Crystal, Symmetry, Theory, Remark, Piezoelectric strain coefficient d14 [pC/N], Piezoelectric strain coefficient d36 [pC/N]
AgMg2AlSe4, "I-42m, No. 121", r2SCAN+rVV10 and r2SCAN, signs depend on the cell's orientation, -9.9, -7.0